First-principles data

When a randomly mixed alloy of Cd0.125Zn0.875GeP2 (I-42d) is calculated with HSE, the calculated band gap with spin-orbit coupling is 1.89 eV, the calculated least direct gap is 2.12 eV and the calculated gap bowing is 0.15 eV.
When Zr2Co3Ru (P6_3/mmc) is calculated with r2SCAN with spin–orbit coupling, the orbital moments (spins along c, Co) is 0.075 μB, the orbital moments (spins along c, Ru) is 0.020 μB and the orbital moments (spins along a, Co) is 0.073 μB.
We ran HSE06+BSE on AgNO3 (R-3c) (+1.5% shear strain between [0001] and [11-20]) and found that its binding energy of the lowest direct exciton is 1.451 eV and its energy of the lowest bright exciton is 2.812 eV.
When SrB6 (Pm-3m) is calculated with G0W0@HSE06 with spin-orbit coupling, the inversion energy by G0W0 (negative if inverted) is 0.84 eV and the margin of the class by G0W0 is 0.84 eV.
We ran HSE on the (11-20) surface of MnFe2Ni (P3m1) (3.7 Å thick film) and found that its calculated band gap is 0.00 eV.
We ran r2SCAN+rVV10 on BaCaGeS4 (P2_1/m) (remark: elastically unstable) and found that its elastic constant (C44) is 18.8 GPa, its elastic constant (C55) is 30.1 GPa, its elastic constant (C66) is -2.9 GPa, its elastic constant (C15) is -15.5 GPa, its elastic constant (C25) is 1.1 GPa and its elastic constant (C35) is 7.8 GPa.
We ran r²SCAN on Ca2PdCuSb2 (P-6m2) and found that its absorption of a small sphere in water (400 to 700 nm) is 17 μm²/μm³ and its absorption of a small sphere in water (700 to 1350 nm) is 9.0 μm²/μm³.
When Sr2CoN2 (I4/mmm) is calculated with r²SCAN, the gap slope with pressure is -33.3 meV/GPa, the calculated gap slope with log volume is 2.49 eV, the calculated least direct gap slope with log volume is 1.17 eV, the log moment slope with log volume is 0.14 and the hydrostatic bulk modulus is 74.7 GPa.
We ran r²SCAN on beta-Mg2P2O7 (C2/m) and found that its strongest Raman line is 1050 cm-1, its strongest Raman line percent of area is 47, its strongest Raman line efficiency is 45 ×10⁻⁹ per cm per sr, its total Raman efficiency is 97 ×10⁻⁹ per cm per sr and its mean electronic permittivity is 2.63.
We ran GGA-PBEsol on Tl2PdHgCl6 (C2/m) and found that its lowest optical phonon at the zone centre (negative if imaginary) is 24.24 cm⁻¹, its mean electronic relative permittivity is 4.601 and its long-wavelength refractive index (mean over directions) is 2.145.
When BaSrPtAu (P3m1) is calculated with r²SCAN, the reflectance (450 nm) is 24 %, the reflectance (550 nm) is 38 %, the reflectance (633 nm) is 48 % and the reflectance (650 nm) is 49 %.
When the PtTe2/ML GeSe junction is calculated with r2SCAN+rVV10, the unrelaxed work of separation is 0.360 J/m², the spacing is 3.30 Å, the work function of the contact is 4.40 eV and the change of vacuum level on adding the sheet is 0.0117 eV.
We ran r2SCAN+rVV10 on Ag2BeSnO4 (I-4) and found that its net moment is 0.00 μB per atom.
We ran r²SCAN on Ca2Cu2HfS5 (C2/m) and found that its density is 4.70 g/cm³, its energy above competing phases is 18 meV/atom and its cohesive energy is 4.89 eV/atom.
We ran r²SCAN on Ti3Fe8Al (P3m1) and found that its resistivity times mean free path along worst axis is 20.7 ×10⁻¹⁶ Ω m² and its spin polarisation of current is 20 %.
When ZrRhPtIn (I-4m2) is calculated with r²SCAN, the resistivity times mean free path along worst axis is 68.7 ×10⁻¹⁶ Ω m².
When O_i in Hf7TiO16 (P1) (Δμ at the growth limit of lowest defect ΔH_f) is calculated with r2SCAN with HSE06 band edges (remark: further charges may be stable), the formation energy with Fermi level at valence band top (charge 0) is 2.80 eV, the formation energy with Fermi level at valence band top (charge -1) is 5.14 eV and the formation energy with Fermi level at valence band top (charge -2) is 6.74 eV.
We ran r²SCAN on LaCuAl3 (I-4m2) and found that its quadrupole coupling size (Cu) is 13.9 MHz and its highest NQR line (Cu) is 6.94 MHz.
We ran r2SCAN shifted to the HSE06 gap on Li2PdO2 (Immm) and found that its onset of direct absorption at 1 per μm is 3.73 eV, its calculated onset above band gap is 0.53 eV, its onset of direct absorption at 10 per μm is 3.81 eV, its direct absorption at 589 nm is 0.00 per μm and its efficiency of an ideal solar cell 0.5 μm thick by direct absorption is 0.4 %.
When BaSr2CaSe4 (P2/m) is calculated with r2SCAN+rVV10, the energy above hull is 40 meV/atom, the cohesive energy is 4.73 eV/atom and the density is 4.51 g/cm³.
When As_Si in non-crystalline Si40N40O20 (at.%) (site average) is calculated with HSE (remark: this method failed its lab check in oxides; a learned potential made the glass), the transition level above valence band (+1/0) is 1.61 eV, the transition level below conduction band (+1/0) is 3.08 eV, the transition level above valence band (0/-1) is 1.51 eV, the transition level below conduction band (0/-1) is 3.18 eV, the transition level above valence band (+1/-1) is 1.56 eV and the transition level below conduction band (+1/-1) is 3.13 eV.
When chalcopyrite CuGaTe2 (I-42d) is calculated with HSEsol, the volume is 26.7 Å³ per atom.
When Fr2Np2O7 (C2/m) is calculated with r²SCAN, the sizes of spin moments (with spin-orbit coupling, Np) is 0.79 μB.
We ran r2SCAN+rVV10 on Ce4FeBi2 (I4/mmm) and found that its mean interband ε2 from 800 to 2500 nm is 18.
We ran r²SCAN on LaPd2PtP (P4/nmm) and found that its interband ε2 (3 eV) is 11 and its interband ε2 (5 eV) is 7.2.
When HfZr2Cu (P4/mmm) is calculated with r²SCAN, the elastic constant (C11) is 186 GPa, the elastic constant (C12) is 55.7 GPa, the elastic constant (C13) is 89.1 GPa, the elastic constant (C33) is 155 GPa, the elastic constant (C44) is 62.1 GPa and the elastic constant (C66) is 40.4 GPa.
When In3Ga5Se5S3 (P3m1) is calculated with AK13, the calculated smallest direct gap is 1.974 eV.
We ran r2SCAN+rVV10 with HSE06 band edges on Cd_Ge in chalcopyrite CdGeAs2 (remark: further charges may be stable) and found that its unpaired electrons (charge -1) is 1 and its unpaired electrons (charge -2) is 0.00.
We ran r²SCAN on AgZrSi2O7 (C2) (for T = 300 K) and found that its lattice thermal conductivity is 2.2 W/(m K), its isotopically pure lattice thermal conductivity is 2.2 W/(m K), its lattice thermal conductivity in 100 nm grains is 1.9 W/(m K), its lattice thermal diffusivity is 0.93 mm²/s, its isochoric heat capacity is 2.32 MJ/(m³ K) and its heat capacity weighted anharmonic linewidth percent of frequency is 4.4.
When InGa2B2N5 (R3m) (at 1.5 GPa) is calculated with GGA-PBEsol, the lowest optical phonon at the zone centre (negative if imaginary) is 63.84 cm⁻¹.
When PdAuAgIn (I-4m2) is calculated with PET-OMat-S (machine-learned potential), the bulk modulus is 110 GPa.
When O vacancy in DyBi2O4I (P4/mmm) (in the growth that favours it most) is calculated with r2SCAN with HSE06 band edges, the formation energy with Fermi level at valence band top (charge +2) is -1.99 eV and the formation energy with Fermi level at valence band top (charge 0) is 1.75 eV.